DFT results

Calculations on Ti<sub>4</sub>N<sub>3</sub> (space group C2/m, #12) with r2SCAN yield an energy above the hull (EAH) of 80 meV atom⁻¹, a cohesive energy E<sub>c</sub> of 6.42 eV/atom, a DOS(E<sub>F</sub>) of 0.38 per eV per atom, a band value of the electronic specific heat coefficient of 6.16 mJ/(mol K²) and a ρ<sub>calc</sub> of 5.16 g/cm3.
With r2SCAN, we obtain for Zr<sub>3</sub>Au<sub>2</sub>Al<sub>4</sub> (space group C2/m, #12) an energy above the hull (EAH) of 50 meV atom⁻¹, a cohesive energy E<sub>c</sub> of 4.89 eV/atom, a DOS(E<sub>F</sub>) of 0.45 per eV per atom, a band value of the electronic specific heat coefficient of 9.63 mJ/(mol K²), a ρ<sub>calc</sub> of 7.82 g/cm3 and a SOC-corrected formation energy of -0.656 eV/atom.
With r2SCAN, we obtain for La<sub>2</sub>NiAgC (space group P4/mmm, #123) an energy above the hull (EAH) of 22 meV atom⁻¹, a cohesive energy E<sub>c</sub> of 4.88 eV/atom, a DOS(E<sub>F</sub>) of 0.82 per eV per atom, a band value of the electronic specific heat coefficient of 9.70 mJ/(mol K²) and a ρ<sub>calc</sub> of 7.09 g/cm3.
With r2SCAN+rVV10, we obtain for Rb<sub>4</sub>ScU<sub>3</sub>S<sub>8</sub> (space group R-3m, #166) an energy above the hull (EAH) of 11 meV atom⁻¹, a cohesive energy E<sub>c</sub> of 4.94 eV/atom, a DOS(E<sub>F</sub>) of 0.18 per eV per atom, a band value of the electronic specific heat coefficient of 6.7 mJ/(mol K²), a ρ<sub>calc</sub> of 5.20 g/cm3 and a SOC-corrected formation energy of -1.797 eV/atom.
With r2SCAN, we obtain for Y<sub>12</sub>Ni<sub>6</sub>Zn (space group Im-3, #204) an energy above the hull (EAH) of 16 meV atom⁻¹, a cohesive energy E<sub>c</sub> of 4.42 eV/atom, a DOS(E<sub>F</sub>) of 1.02 per eV per atom, a band value of the electronic specific heat coefficient of 45.4 mJ/(mol K²) and a ρ<sub>calc</sub> of 5.44 g/cm3.
With r2SCAN, we obtain for Pt<sub>4</sub>CuAu (space group P4/mmm, #123) an energy above the hull (EAH) of 72 meV atom⁻¹, a cohesive energy E<sub>c</sub> of 5.03 eV/atom, a DOS(E<sub>F</sub>) of 1.24 per eV per atom, a band value of the electronic specific heat coefficient of 17.46 mJ/(mol K²), a ρ<sub>calc</sub> of 19.16 g/cm3 and a SOC-corrected formation energy of -0.031 eV/atom.
With r2SCAN+rVV10, we obtain for Ti<sub>3</sub>Te<sub>4</sub> (space group C2/m, #12) an energy above the hull (EAH) of 0.0 meV atom⁻¹, a cohesive energy E<sub>c</sub> of 4.41 eV/atom, a DOS(E<sub>F</sub>) of 0.55 per eV per atom, a band value of the electronic specific heat coefficient of 9.03 mJ/(mol K²), a ρ<sub>calc</sub> of 6.30 g/cm3 and a SOC-corrected formation energy of -0.867 eV/atom.
Calculations on NdAuPb (space group P6<sub>3</sub>/mmc, #194) with r2SCAN (remark: 4f levels left out) yield an energy above the hull (EAH) of 150 meV atom⁻¹, a DOS(E<sub>F</sub>) of 0.34 per eV per atom, a band value of the electronic specific heat coefficient of 2.43 mJ/(mol K²), a ρ<sub>calc</sub> of 11.52 g/cm3 and a SOC-corrected formation energy of -0.696 eV/atom.